Simulation summary

| compound | space group | method | result |
|---|---|---|---|
| BaPd₂Zn₉ | I4₁/amd | r²SCAN | E_above_hull 16 meV per atom; cohesive energy of the solid 2.31 eV atom⁻¹; density of states at the Fermi energy 0.52 per eV per atom; bare Sommerfeld coefficient 14.6 mJ/(mol K²); volumetric mass density 7.73 g/cm3 |
| Ni₂CoGa | I4/mmm | r²SCAN | E_above_hull 66 meV per atom; cohesive energy of the solid 4.40 eV atom⁻¹; density of states at the Fermi energy 0.37 per eV per atom; bare Sommerfeld coefficient 3.52 mJ/(mol K²); volumetric mass density 9.11 g/cm3 |
| Ba₃Ag₃In₈ | C2/m | r²SCAN | E_above_hull 79 meV per atom; cohesive energy of the solid 2.82 eV atom⁻¹; density of states at the Fermi energy 0.49 per eV per atom; bare Sommerfeld coefficient 16.0 mJ/(mol K²); volumetric mass density 7.07 g/cm3 |
| SrHfTiIr₂ | I4̄m2 | r²SCAN | E_above_hull 70 meV per atom; cohesive energy of the solid 6.16 eV atom⁻¹; density of states at the Fermi energy 0.77 per eV per atom; bare Sommerfeld coefficient 9.05 mJ/(mol K²); volumetric mass density 10.8 g/cm3; SOC-corrected formation energy -0.747 eV atom⁻¹ |